Calculations on LaNi2P4 in No. 139 with DFT-r2SCAN yield a product of resistivity and electron mean free path along the least favourable axis of 37.6 ×10⁻¹⁶ Ω m².